Computed values

crystal	space group	system	method	result
F$\bar{4}$3m CdS(100) on Pnnm OsP$_{2}$(101)	-	-	r2SCAN+rVV10	work of separation 1.67 J/m²; shortest distance across 2.12 Å; interface dipole 1.22 eV
MgSiO$_{3}$ post-perovskite	#63	p-type transport	r2SCAN with spin–orbit coupling	Seebeck coefficient at 900 K (doping 1e+18 per cm³) 905 μV/K; Seebeck coefficient at 900 K (doping 1e+19 per cm³) 707 μV/K; Seebeck coefficient at 900 K (doping 1e+20 per cm³) 509 μV/K; Seebeck coefficient at 900 K (doping 1e+21 per cm³) 311 μV/K
NiCoFeF$_{6}$	#102	-	r2SCAN+U	electrons per atom (filled shells, F 2p) 5.7; band centre from the valence band top (filled shells, F 2p) -5.48 eV
Ti$_{2}$SnTaO$_{8}$	#65	-	r2SCAN+U	nearest neighbours (Ta–O) 1.98 Å; nearest neighbours (Ti–O) 2.00 Å; nearest neighbours (Sn–O) 2.03 Å
Ba3V2Se8	R-3m	(01-15) surface, ending in 3 Se over Se	r2SCAN+rVV10	tensile surface stress averaged over directions 0.9 N/m
Al$_{4}$P$_{2}$AsSb	#160	-	PET-OMat-S (machine-learned potential)	lowest optical phonon at the zone centre (negative if imaginary) 47.14 cm⁻¹; mean lattice thermal conductivity at 300 K 24.13 W/(m K); lattice thermal conductivity across the c axis at 300 K 30.53 W/(m K); lattice thermal conductivity along the c axis at 300 K 11.32 W/(m K); mean lattice thermal conductivity at 300 K with a single isotope of each element 24.31 W/(m K)
Ti2NbC3	Pnma	(010) surface	r2SCAN meta-GGA	work function 3.91 eV
FeRhTeO$_{6}$	#102	-	HSE06 hybrid DFT	computed band gap 2.43 eV
MgHfWO6	P42nm	holes	HSE06 with spin–orbit coupling	Seebeck coefficient at 300 K (doping 1e+18 per cm³) 582 μV/K; Seebeck coefficient at 300 K (doping 1e+19 per cm³) 384 μV/K; Seebeck coefficient at 300 K (doping 1e+20 per cm³) 196 μV/K; Seebeck coefficient at 300 K (doping 1e+21 per cm³) 55 μV/K
Mn2CoGa	P4mm	-	MACE-MPA-0 (machine-learned potential)	volume 11.8 Å³/atom
Fe$_{2}$PtAl$_{3}$	#123	-	HSE06 hybrid DFT	magnetic moment 0.02 μB/atom
L12 VPd$_{3}$	-	substitutional La on the vanadium site (La$_\text{V}$), 1 in 8	DFT (PBEsol)	density of states within about 0.4 eV of the Fermi level 0.907 states/eV per atom; spin polarisation near the Fermi level 69.24 %; largest spin moment on one atom 1.461 μB